Computed values

Within r2SCAN with HSE06 band edges, O_i in cubic BaZrO3 (space group Pm-3m, #221) (remark: further charges may be stable) is found to have a zero-phonon transition energy for hole capture by the q = -2 defect of 2.43 eV, a Franck–Condon relaxation energy on hole trapping by the -2 charge state of 1.36 eV, a mean energy of the phonons coupled to hole capture by a centre of charge -2 of 42 meV, a classical barrier for nonradiative hole capture in charge state -2 of 0.21 eV, an Eem (radiative h⁺ capture, initial charge -2) of 1.07 eV and an emission FWHM at room temperature for hole capture in charge state -2 of 0.69 eV.

Fe_Sc in Sr6Sc2Al4O15 (space group C2, #5) was studied in r2SCAN with HSE06 band edges, where its zero-phonon transition energy for hole capture by the q = -1 defect equals 3.59 eV, its Franck–Condon relaxation energy on hole trapping by the -1 charge state equals 1.15 eV, its mean energy of the phonons coupled to hole capture by a centre of charge -1 equals 65 meV, its Huang–Rhys factor (lower bound) for hole capture in the -1 charge state equals 17.8, its classical barrier for nonradiative hole capture in charge state -1 equals 1.28 eV and its Eem (radiative h⁺ capture, initial charge -1) equals 2.43 eV.

H_i in SrCu2O4 (space group I41/a, #88) was studied in r2SCAN with HSE06 band edges, where its zero-phonon transition energy for hole capture by the q = 0 defect equals 1.68 eV, its Franck–Condon relaxation energy on hole trapping by the 0 charge state equals 0.13 eV, its Eem (radiative h⁺ capture, initial charge 0) equals 1.55 eV and its emission FWHM at room temperature for hole capture in charge state 0 equals 0.20 eV.

Within r2SCAN+rVV10 with HSE06 band edges, O_Sb in Ba4TiSb4 (space group P42/nmc, #137) is found to have a zero-phonon transition energy for hole capture by the q = 0 defect of 0.93 eV, a Franck–Condon relaxation energy on hole trapping by the 0 charge state of 0.13 eV, a mean energy of the phonons coupled to hole capture by a centre of charge 0 of 21 meV, a Huang–Rhys factor (lower bound) for hole capture in the 0 charge state of 5.9, a classical barrier for nonradiative hole capture in charge state 0 of 1.29 eV and an Eem (radiative h⁺ capture, initial charge 0) of 0.81 eV.

Al_Si in akimotoite (MgSiO3) was studied in r2SCAN with HSE06 band edges (remark: further charges may be stable), where its ZPL position for electron capture by a center of charge 0 equals 6.30 eV, its E_rel (e⁻ capture at q = 0) equals 1.54 eV, its avg. phonon energy (e⁻ capture at q = 0) equals 74 meV, its HR factor S, lower limit (e⁻ capture, charge state 0) equals 20.8, its classical ΔEb for nonradiative electron capture at charge 0 equals 3.68 eV and its emission peak energy for radiative electron capture in charge state 0 equals 4.76 eV.

N_O in Zn3(AsO4)2 (space group P21/c, #14) (4e Wyckoff site, (x, y, z) = (0.18, 0.63, 0.75)) was studied in r2SCAN with HSE06 band edges, where its zero-phonon transition energy for hole capture by the q = -1 defect equals 2.50 eV.

Within r2SCAN+rVV10 with HSE06 band edges, P on Si's site in Si2Se3S (space group Cm) is found to have a ZPL position for electron capture by a center of charge +1 of 1.51 eV, an E_rel (e⁻ capture at q = +1) of 0.42 eV, an avg. phonon energy (e⁻ capture at q = +1) of 32 meV, a HR factor S, lower limit (e⁻ capture, charge state +1) of 13.1, a classical ΔEb for nonradiative electron capture at charge +1 of 0.71 eV and an emission peak energy for radiative electron capture in charge state +1 of 1.09 eV.

N on O's site in CaZrV2O8 (space group I-4m2) (site 8i at 0.2 0 0.66) was studied in r2SCAN with HSE06 band edges (remark: further charges may be stable), where its ZPL position for electron capture by a center of charge 0 equals 2.04 eV, its E_rel (e⁻ capture at q = 0) equals 0.98 eV, its avg. phonon energy (e⁻ capture at q = 0) equals 74 meV, its HR factor S, lower limit (e⁻ capture, charge state 0) equals 13.3, its classical ΔEb for nonradiative electron capture at charge 0 equals 0.29 eV and its emission peak energy for radiative electron capture in charge state 0 equals 1.06 eV.

Within r2SCAN with HSE06 band edges, V_N in Li8N2Se (space group I41md, #109) is found to have a ZPL position for electron capture by a center of charge +2 of 1.76 eV, an E_rel (e⁻ capture at q = +2) of 0.69 eV, an avg. phonon energy (e⁻ capture at q = +2) of 58 meV, a HR factor S, lower limit (e⁻ capture, charge state +2) of 11.9, a classical ΔEb for nonradiative electron capture at charge +2 of 0.42 eV and an emission peak energy for radiative electron capture in charge state +2 of 1.07 eV.

Li_Ca in Ca2Al2Sn2O9 (space group Pbcn, #60) was studied in r2SCAN with HSE06 band edges (remark: further charges may be stable), where its ZPL position for electron capture by a center of charge 0 equals 3.17 eV, its E_rel (e⁻ capture at q = 0) equals 1.22 eV, its avg. phonon energy (e⁻ capture at q = 0) equals 64 meV, its HR factor S, lower limit (e⁻ capture, charge state 0) equals 18.9, its classical ΔEb for nonradiative electron capture at charge 0 equals 0.78 eV and its emission peak energy for radiative electron capture in charge state 0 equals 1.95 eV.

V_Br in InBr3 (space group R-3, #148) was studied in r2SCAN+rVV10 with HSE06 band edges, where its zero-phonon transition energy for hole capture by the q = -1 defect equals 2.63 eV, its Franck–Condon relaxation energy on hole trapping by the -1 charge state equals 0.99 eV, its mean energy of the phonons coupled to hole capture by a centre of charge -1 equals 15 meV, its Huang–Rhys factor (lower bound) for hole capture in the -1 charge state equals 64.7, its classical barrier for nonradiative hole capture in charge state -1 equals 0.69 eV and its Eem (radiative h⁺ capture, initial charge -1) equals 1.64 eV.

Within r2SCAN with HSE06 band edges, Li_Zn in BaZn2(PO4)2 (space group P21/c, #14) (4e Wyckoff site, (x, y, z) = (0.43, 0.07, 0.71)) (remark: further charges may be stable) is found to have a ZPL position for electron capture by a center of charge 0 of 4.13 eV, an E_rel (e⁻ capture at q = 0) of 1.41 eV, an avg. phonon energy (e⁻ capture at q = 0) of 78 meV, a HR factor S, lower limit (e⁻ capture, charge state 0) of 17.9, a classical ΔEb for nonradiative electron capture at charge 0 of 1.32 eV and an emission peak energy for radiative electron capture in charge state 0 of 2.72 eV.

In_i in In2Si2O7 (space group C2/m, #12) was studied in r2SCAN with HSE06 band edges (remark: further charges may be stable), where its zero-phonon transition energy for hole capture by the q = +1 defect equals 2.91 eV, its Franck–Condon relaxation energy on hole trapping by the +1 charge state equals 1.14 eV, its mean energy of the phonons coupled to hole capture by a centre of charge +1 equals 56 meV, its Huang–Rhys factor (lower bound) for hole capture in the +1 charge state equals 20.5, its classical barrier for nonradiative hole capture in charge state +1 equals 0.68 eV and its Eem (radiative h⁺ capture, initial charge +1) equals 1.77 eV.

V_Ag in triclinic Ag2Mo2O7 (2i site at (0.21, 0.21, 0.23)) was studied in r2SCAN with HSE06 band edges (remark: further charges may be stable), where its ZPL position for electron capture by a center of charge 0 equals 2.53 eV, its E_rel (e⁻ capture at q = 0) equals 0.63 eV, its avg. phonon energy (e⁻ capture at q = 0) equals 57 meV, its classical ΔEb for nonradiative electron capture at charge 0 equals 1.43 eV, its emission peak energy for radiative electron capture in charge state 0 equals 1.90 eV and its emission FWHM at room temperature for electron capture in charge state 0 equals 0.50 eV.

Within r2SCAN with HSE06 band edges, V on Si's site in 4H-SiC (space group P63mc) (site 2a at 0 0 0) is found to have a ZPL position for electron capture by a center of charge +1 of 1.66 eV, an E_rel (e⁻ capture at q = +1) of 0.35 eV, an avg. phonon energy (e⁻ capture at q = +1) of 93 meV, a HR factor S, lower limit (e⁻ capture, charge state +1) of 3.8, a classical ΔEb for nonradiative electron capture at charge +1 of 1.22 eV and an emission peak energy for radiative electron capture in charge state +1 of 1.31 eV.

Within r2SCAN with HSE06 band edges, Co_Sn in BaSn2O3 (space group C2/c, #15) (remark: further charges may be stable) is found to have a zero-phonon transition energy for hole capture by the q = -1 defect of 1.43 eV, a Franck–Condon relaxation energy on hole trapping by the -1 charge state of 0.61 eV, a mean energy of the phonons coupled to hole capture by a centre of charge -1 of 49 meV, a Huang–Rhys factor (lower bound) for hole capture in the -1 charge state of 12.5, a classical barrier for nonradiative hole capture in charge state -1 of 0.28 eV and an Eem (radiative h⁺ capture, initial charge -1) of 0.83 eV.

O_i in Mg2SiO4 (space group Cmc21, #36) was studied in r2SCAN with HSE06 band edges, where its zero-phonon transition energy for hole capture by the q = -2 defect equals 3.87 eV and its classical barrier for nonradiative hole capture in charge state -2 equals 0.15 eV.

O_P in Ga4AsP3 (space group P-43m, #215) was studied in r2SCAN with HSE06 band edges, where its ZPL position for electron capture by a center of charge 0 equals 1.05 eV, its E_rel (e⁻ capture at q = 0) equals 0.83 eV, its avg. phonon energy (e⁻ capture at q = 0) equals 8 meV, its HR factor S, lower limit (e⁻ capture, charge state 0) equals 105.9 and its classical ΔEb for nonradiative electron capture at charge 0 equals 0.01 eV.

Within r2SCAN+rVV10 with HSE06 band edges, V_Te in MoTe2 (space group P-6m2, #187) (Wyckoff site 2h, x = 1/3, y = 2/3, z = 0.06) is found to have a zero-phonon transition energy for hole capture by the q = -1 defect of 0.85 eV, a Franck–Condon relaxation energy on hole trapping by the -1 charge state of 0.08 eV, an Eem (radiative h⁺ capture, initial charge -1) of 0.76 eV and an emission FWHM at room temperature for hole capture in charge state -1 of 0.15 eV.

Within r2SCAN with HSE06 band edges, N_O in Y3ScO6 (space group Ia-3, #206) (remark: further charges may be stable) is found to have a ZPL position for electron capture by a center of charge 0 of 2.99 eV.

S_i in InGaS3 (space group Cmc21, #36) was studied in r2SCAN+rVV10 with HSE06 band edges, where its ZPL position for electron capture by a center of charge +1 equals 1.76 eV, its E_rel (e⁻ capture at q = +1) equals 0.37 eV, its avg. phonon energy (e⁻ capture at q = +1) equals 33 meV, its HR factor S, lower limit (e⁻ capture, charge state +1) equals 11.1, its classical ΔEb for nonradiative electron capture at charge +1 equals 1.30 eV and its emission peak energy for radiative electron capture in charge state +1 equals 1.39 eV.

V_N in orthorhombic ZnSiN2 (4a site at (0.11, 0.15, 0.41)) was studied in r2SCAN with HSE06 band edges (remark: further charges may be stable), where its zero-phonon transition energy for hole capture by the q = 0 defect equals 3.62 eV, its mean energy of the phonons coupled to hole capture by a centre of charge 0 equals 58 meV and its Eem (radiative h⁺ capture, initial charge 0) equals 2.69 eV.

Mg_Al in SrAl4O7 (space group C2/c, #15) (8f lattice site located at 0.12, 0.44, 0.77) was studied in r2SCAN with HSE06 band edges, where its ZPL position for electron capture by a center of charge 0 equals 4.28 eV, its E_rel (e⁻ capture at q = 0) equals 1.40 eV, its avg. phonon energy (e⁻ capture at q = 0) equals 70 meV, its HR factor S, lower limit (e⁻ capture, charge state 0) equals 20.1, its classical ΔEb for nonradiative electron capture at charge 0 equals 1.47 eV and its emission peak energy for radiative electron capture in charge state 0 equals 2.88 eV.

Within r2SCAN+rVV10 with HSE06 band edges, Nb_Th in Rb2SrThS4 (space group P2/m, #10) (remark: further charges may be stable) is found to have a ZPL position for electron capture by a center of charge +1 of 1.63 eV, an E_rel (e⁻ capture at q = +1) of 0.50 eV, an avg. phonon energy (e⁻ capture at q = +1) of 34 meV, a HR factor S, lower limit (e⁻ capture, charge state +1) of 14.7, a classical ΔEb for nonradiative electron capture at charge +1 of 0.65 eV and an emission peak energy for radiative electron capture in charge state +1 of 1.14 eV.

Se_i in Bi2Se3 (space group C2/m, #12) was studied in r2SCAN+rVV10 with HSE06 band edges (remark: further charges may be stable), where its ZPL position for electron capture by a center of charge -1 equals 0.69 eV, its E_rel (e⁻ capture at q = -1) equals 0.52 eV, its avg. phonon energy (e⁻ capture at q = -1) equals 14 meV, its HR factor S, lower limit (e⁻ capture, charge state -1) equals 38.0 and its classical ΔEb for nonradiative electron capture at charge -1 equals 0.01 eV.

Cl_i in DyAl3Cl12 (space group P3112, #151) was studied in r2SCAN+rVV10 with HSE06 band edges, where its ZPL position for electron capture by a center of charge 0 equals 4.30 eV, its E_rel (e⁻ capture at q = 0) equals 1.35 eV, its avg. phonon energy (e⁻ capture at q = 0) equals 32 meV, its HR factor S, lower limit (e⁻ capture, charge state 0) equals 42.6, its classical ΔEb for nonradiative electron capture at charge 0 equals 1.60 eV and its emission peak energy for radiative electron capture in charge state 0 equals 2.94 eV.

Within r2SCAN with HSE06 band edges, Ga vacancy in inverse spinel MgGa2O4 (space group Imma) (site 4a at 0 0 0) is found to have a ZPL position for electron capture by a center of charge -2 of 1.53 eV, an E_rel (e⁻ capture at q = -2) of 1.12 eV, an avg. phonon energy (e⁻ capture at q = -2) of 62 meV, a HR factor S, lower limit (e⁻ capture, charge state -2) of 18.0 and a classical ΔEb for nonradiative electron capture at charge -2 of 0.04 eV.

V on Al's site in Al7BN8 (space group Cm) (site 4b at 0.34 0.24 0.17) was studied in HSE06 hybrid DFT, where its ZPL position for electron capture by a center of charge +1 equals 2.85 eV, its E_rel (e⁻ capture at q = +1) equals 0.87 eV, its avg. phonon energy (e⁻ capture at q = +1) equals 94 meV, its HR factor S, lower limit (e⁻ capture, charge state +1) equals 9.2, its classical ΔEb for nonradiative electron capture at charge +1 equals 1.13 eV and its emission peak energy for radiative electron capture in charge state +1 equals 1.98 eV.

Within r2SCAN+rVV10 with HSE06 band edges, V on Ge's site in GeSiS3 (space group P21/c) (remark: further charges may be stable) is found to have a ZPL position for electron capture by a center of charge +1 of 2.10 eV, an E_rel (e⁻ capture at q = +1) of 0.48 eV, an avg. phonon energy (e⁻ capture at q = +1) of 37 meV, a HR factor S, lower limit (e⁻ capture, charge state +1) of 13.0, a classical ΔEb for nonradiative electron capture at charge +1 of 1.38 eV and an emission peak energy for radiative electron capture in charge state +1 of 1.62 eV.

Cl_O in Ca2V2O7 (space group C2/m, #12) (2c site (0, 0, 0.5)) was studied in r2SCAN with HSE06 band edges (remark: further charges may be stable), where its zero-phonon transition energy for hole capture by the q = 0 defect equals 3.39 eV, its Franck–Condon relaxation energy on hole trapping by the 0 charge state equals 1.06 eV, its mean energy of the phonons coupled to hole capture by a centre of charge 0 equals 67 meV, its classical barrier for nonradiative hole capture in charge state 0 equals 1.29 eV, its Eem (radiative h⁺ capture, initial charge 0) equals 2.34 eV and its emission FWHM at room temperature for hole capture in charge state 0 equals 0.68 eV.

In_Zn in AgZnAlF6 (space group P-31c, #163) was studied in r2SCAN with HSE06 band edges (remark: further charges may be stable), where its zero-phonon transition energy for hole capture by the q = -1 defect equals 3.10 eV, its Franck–Condon relaxation energy on hole trapping by the -1 charge state equals 1.52 eV, its mean energy of the phonons coupled to hole capture by a centre of charge -1 equals 33 meV, its Huang–Rhys factor (lower bound) for hole capture in the -1 charge state equals 46.8 and its Eem (radiative h⁺ capture, initial charge -1) equals 1.58 eV.

Na_Ca in CaCN2 (space group R-3m, #166) was studied in r2SCAN with HSE06 band edges (remark: further charges may be stable), where its ZPL position for electron capture by a center of charge 0 equals 3.96 eV, its E_rel (e⁻ capture at q = 0) equals 0.75 eV, its avg. phonon energy (e⁻ capture at q = 0) equals 61 meV, its HR factor S, lower limit (e⁻ capture, charge state 0) equals 12.2, its classical ΔEb for nonradiative electron capture at charge 0 equals 3.47 eV and its emission peak energy for radiative electron capture in charge state 0 equals 3.22 eV.